DFT results

- cubic BaPbUCoO$_6$ (F$\bar{4}$3m, No. 216): DFT-HSE06 (remark: another spin order may be lower) magnetic moment per formula unit 3.0 μB
- tetragonal chromium oxide CrO (P4$_2$/mmc, No. 131): DFT-HSE06 (remark: not the ground state) total spin moment per formula unit 4.00 μB